First-principles data

Crystal; Symmetry; Method; Result
Na2Fe(HPO3)2; Pnma; r²SCAN+U; "field gradient Vzz (Fe) 20.7 ×10²¹ V/m²; field gradient's asymmetry (Fe) 0.04"
La3AuN; Ima2; r²SCAN+rVV10; "field gradient Vzz (N) -0.71 ×10²¹ V/m²; field gradient's asymmetry (N) 0.98; quadrupole coupling size (N) 0.352 MHz; highest NQR line (N) 0.350 MHz"
ScCoRh2B; P4/mmm; r2SCAN meta-GGA; "field gradient Vzz (Sc) -0.62 ×10²¹ V/m²; field gradient's asymmetry (Sc) 0.00; quadrupole coupling size (Sc) 3.28 MHz; highest NQR line (Sc) 0.704 MHz; field gradient Vzz (Co) -7.48 ×10²¹ V/m²; field gradient's asymmetry (Co) 0.00"
Ba8RhCu2; C2/m; r²SCAN+rVV10; "field gradient Vzz (Cu) 3.71 ×10²¹ V/m²; field gradient's asymmetry (Cu) 0.37; quadrupole coupling size (Cu) 19.7 MHz; highest NQR line (Cu) 10.1 MHz"